La4Ge2As (No. 122) by r²SCAN => resistivity times mean free path along worst axis 40.7 ×10⁻¹⁶ Ω m², spin polarisation of current 42 %
C16H12O10 (No. 2) by r²SCAN+rVV10 => distance to the next valence band 0.02 eV
PuBaNaCl6 (No. 163) by r²SCAN+U => energy above hull 41 meV/atom, density 3.53 g/cm³
PdSr2O3 (No. 71) by r²SCAN => net moment 0.00 μB/atom
double perovskite barium nickel tungstate, temperature: 300, mass of: Ba, mass: 40.0 by Boltzmann equation in the hybrid HSE06, with Ba's mass set to 40 (remark: without scattering by spins) => lattice thermal conductivity along b at 300 K by the Boltzmann equation in HSE06, with one element's mass changed 6.57 W/(m K), lattice thermal conductivity along c at 300 K by the Boltzmann equation in HSE06, with one element's mass changed 6.57 W/(m K)
K3InAs2O8 (No. 12) by r²SCAN shifted to the HSE06 gap => onset of direct absorption at 1 per μm 5.23 eV, calculated onset above band gap 0.60 eV, onset of direct absorption at 10 per μm 5.97 eV, direct absorption at 589 nm 0.00 per μm, efficiency of an ideal solar cell 0.5 μm thick by direct absorption 0.0 %
IrAlSc (Sc content 50%) (No. 221), random-alloy phase by r²SCAN => mean nearest neighbour distances (Ir–Al) 2.66 Å, mean nearest neighbour distances (Ir–Sc) 2.72 Å
cubic ScAl3 (100) on top of cubic AlSb (100) by r²SCAN+rVV10 (remark: this method failed a lab check: work of separation) => work of separation 1.33 J/m²